Calculated properties

[r2SCAN+rVV10] monoclinic SrSn₂I₆ [C2/m]: hull distance = 8 meV per atom, cohesion energy = 2.94 eV per atom, crystal density = 4.72 g/cc, E_form (SOC) = -0.968 eV per atom
[r²SCAN] tetragonal CoNiZn₂ [P4/mmm]: avg. spin mag. moment per Co (own + induced) = 0.96 μB
[r²SCAN] tetragonal HfNb₄Ir₅ [P4/mmm]: shortest Nb–Ir bond length = 2.80 Å, shortest Hf–Ir bond length = 2.81 Å
[r²SCAN] orthorhombic YFe₆Al₆ [Immm]: shear modulus = 87.5 GPa, Young's modulus = 211 GPa, Poisson's coefficient ν = 0.20, crystal density = 5.27 g/cc, B = 118 GPa, universal elastic anisotropy index = 0.60